Computed values

[HSE03] Zr2WSi2 [P4/mbm]: volume of the conventional unit cell (Z = 2) = 169.0 Å³, volume per atom = 16.90 Å³
[PET-MAD-S 1.6 (machine-learned potential)] K2SnSeTe [P2_1/m]: cell volume = 393.2 Å³, number of formula units Z = 2